DFT results

| formula | symmetry | method | DOS at E<sub>F</sub> with SOC [per eV per atom] |
|---|---|---|---|
| Sn<sub>4</sub>IrRh<sub>3</sub>Ba<sub>2</sub> | P-4m2, No. 115 | DFT-r2SCAN | 0.59 |